DFT results

| compound | space group | theory | result |
|---|---|---|---|
| BiOF | R-3m, #166 | HSE06 | cell volume V (hexagonal axes, 18 atoms) 281.2 Å³ |
| RuNi4Ag3 | P1, #1 | PET-OMat-S (machine-learned potential) | unit cell volume 110.1 Å³; number of atoms in the cell 8 |
| TaRu3Ga2 | P4/mmm | PET-MAD-S 1.6 (machine-learned potential) | cell volume V (Z = 1) 86.11 Å³ |
| Li6Be3SiGe2 | Imm2, #44 | PBEsol | unit cell volume (Z = 2) 290.4 Å³ |
| NaCl-type MoN | - | PBE+D2 | conventional cell volume (8 atoms) 80.76 Å³ |
| SrMn4O5 | P-1, #2 | r2SCAN+U | unit cell volume 242.6 Å³; number of atoms in the cell 20; volume per atom 12.13 Å³ |
| Li6WO6 | R-3 | B1WC | volume of the unit cell (hexagonal axes) 361.7 Å³; number of atoms in the cell 39 |
| Nb3SeS4 | P-6m2 | r2SCAN+rVV10 | conventional cell volume 151.4 Å³; number of atoms in the cell 8 |